formula & symmetry & case & lab value & functional & result \\
\hline
Pr$_{4}$C$_{2}$Cl$_{5}$ & Immm, #71 & - & - & DFT-r2SCAN & electronic density of states at the Fermi level N(E$_{F}$) 0.18 per eV per atom \\
ThRhSi$_{3}$ & I4mm, #107 & - & band gap 0 eV (tI10, a metal, no gap) & DFT-r2SCAN & calculated SOC-corrected band gap 0.00 eV \\
Au3NbTe4 & P-43m & W on Nb's site, in the growth that favours it most & - & r²SCAN+rVV10 with HSE06 band edges & formation energy with the Fermi level at midgap 1.60 eV \\
SrCaF4 & R-3m & - & - & DFT-r2SCAN & total (electronic + ionic) dielectric constant 7 \\
Li$_{4}$Ba & P6$_{3}$/mmc, #194 & - & - & DFT-r2SCAN & temperature coefficient of resistivity at 300 K 0.36 % per K; electrical resistivity at 77 K 8.2 μΩ·cm; 8 nm wire resistivity at 300 K along the best of three axes 51 μΩ·cm; current-weighted electron mean free path at 300 K 6.0 nm; transport relaxation time τ$_{tr}$ (Drude model, 300 K) 14 fs; electronic thermal conductivity from the Wiedemann–Franz law at 300 K 15 W m-1 K-1 \\
monoclinic Li$_{3}$TaO$_{4}$ (001)/orthorhombic SrZrO$_{3}$ (010) & - & - & - & r²SCAN+rVV10 with HSE06 band edges & valence band offset of Li$_{3}$TaO$_{4}$ with respect to SrZrO$_{3}$ -0.497 eV; conduction band offset of Li$_{3}$TaO$_{4}$ with respect to SrZrO$_{3}$ 0.357 eV \\
Sc$_{2}$CoCu & P4/mmm, #123 & - & - & DFT-r2SCAN & Fermi-level DOS projected onto Sc 3d orbitals (per eV per Sc atom) 0.52; Fermi-level DOS projected onto Co 3d orbitals (per eV per Co atom) 0.23; Fermi-level DOS projected onto Cu 3d orbitals (per eV per Cu atom) 0.089 \\
SrPtIn6 & P4/mmm & (001) surface, ending in Sr over In and, on the other side, ending in In over 2 In & - & DFT-r2SCAN & mean surface energy γ 0.67 J m-2; mean direction-averaged surface stress (tensile positive) 0.9 N/m \\